Calculated properties

At the PBEsol+DMFT level, a slab model of the (100) surface of CaCo2Si2 (approx. thickness 10 Å, Ni instead of the outermost Co) shows a Sommerfeld coefficient γ of 11.555 mJ/(mol K²).
According to r2SCAN+rVV10, NaTlSbBr6 [P312] has an E_hull of 58 meV/atom, a cohesive energy per atom of 2.56 eV/atom, a DOS at the Fermi level of 0.50 per eV per atom, an unrenormalized Sommerfeld coefficient γ0 of 10.53 mJ/(mol K²), a crystallographic density Dx of 4.53 g/cm3 and a formation energy with SOC of -0.858 eV/atom.
At the r2SCAN meta-GGA level, CeRuIn2 [Cmcm] shows an E_hull of 0.0 meV/atom, a cohesive energy per atom of 4.34 eV/atom, a DOS at the Fermi level of 0.54 per eV per atom, an unrenormalized Sommerfeld coefficient γ0 of 5.04 mJ/(mol K²) and a crystallographic density Dx of 8.70 g/cm3.
At the r2SCAN meta-GGA level, Cr4RuIr [F-43m] shows an E_hull of 192 meV/atom, a cohesive energy per atom of 4.45 eV/atom, a DOS at the Fermi level of 0.70 per eV per atom, an unrenormalized Sommerfeld coefficient γ0 of 9.96 mJ/(mol K²), a crystallographic density Dx of 11.47 g/cm3 and a formation energy with SOC of 0.108 eV/atom.
At the r2SCAN meta-GGA level, SrAgAl3 [I4mm] shows an E_hull of 0.0 meV/atom, a cohesive energy per atom of 3.39 eV/atom, a DOS at the Fermi level of 0.34 per eV per atom, an unrenormalized Sommerfeld coefficient γ0 of 4.00 mJ/(mol K²) and a crystallographic density Dx of 4.21 g/cm3.
According to r2SCAN meta-GGA, CaGa3Al4 [P4/mmm] has an E_hull of 58 meV/atom, a cohesive energy per atom of 3.32 eV/atom, a DOS at the Fermi level of 0.19 per eV per atom, an unrenormalized Sommerfeld coefficient γ0 of 3.52 mJ/(mol K²) and a crystallographic density Dx of 3.80 g/cm3.
At the r2SCAN meta-GGA level, Y6BSe3S2 [C2/m] shows an E_hull of 0.0 meV/atom, a cohesive energy per atom of 5.64 eV/atom, a DOS at the Fermi level of 0.35 per eV per atom, an unrenormalized Sommerfeld coefficient γ0 of 10.0 mJ/(mol K²) and a crystallographic density Dx of 5.22 g/cm3.
According to r2SCAN meta-GGA, Ag3(SO4)F [P-43m] has a vibrational contribution to the entropy at 50 K of 61.2 J/(mol K), a vibrational contribution to the entropy at 100 K of 127.8 J/(mol K), a vibrational contribution to the entropy at 200 K of 222.3 J/(mol K), a vibrational contribution to the entropy at 298 K of 288.0 J/(mol K), a vibrational contribution to the entropy at 600 K of 421.2 J/(mol K) and a vibrational contribution to the entropy at 1000 K of 529.2 J/(mol K).
According to r2SCAN meta-GGA, Ag5Se2F2 [C2/m] has an E_hull of 9 meV/atom, a cohesive energy per atom of 2.96 eV/atom, a DOS at the Fermi level of 0.14 per eV per atom, an unrenormalized Sommerfeld coefficient γ0 of 2.97 mJ/(mol K²) and a crystallographic density Dx of 7.10 g/cm3.
At the PBEsol+DMFT level, Nb2MoPt [P4/mmm] shows a Sommerfeld coefficient γ of 10.604 mJ/(mol K²).
According to PBEsol+DMFT, TaFe2P2 [P-3m1] has a Sommerfeld coefficient γ of 16.745 mJ/(mol K²).
At the PBEsol+DMFT level, A15 Cr3Os shows a Sommerfeld coefficient γ of 17.780 mJ/(mol K²).